Simulation summary

Crystal & Space group & Method & Result \\
\hline
AuCs$_{2}$MnS$_{4}$ & Amm2 & r2SCAN+rVV10 & sizes of spin moments (with spin-orbit coupling, Mn) 3.55 μB \\
BiCrO$_{6}$W & P4$_{2}$nm & r2SCAN+U & sizes of spin moments (with spin-orbit coupling, Cr) 2.43 μB \\